At the DFT-PBEsol level, trirutile MgTa2O6 (remark: without LO-TO splitting) shows a top zone-centre optical mode of 875 cm⁻¹.